formula; symmetry; functional; result
Na3SnSb3Te7; R3; r²SCAN+rVV10, averaged at 300 K; average effective mass of holes 0.33 m0
AcGaO3; Pm-3m; a calculation of effective masses (r²SCAN on HSE06's structure, without spin-orbit coupling); "average effective mass of holes 1.30 m0; m*_DOS,e 0.28 m0; lightest principal electron mass 0.29 m0; m*_e along the heaviest axis 0.29 m0; interband spacing to the next-higher band at the electron band edge 0.62 eV; m*_DOS,h 12.28 m0"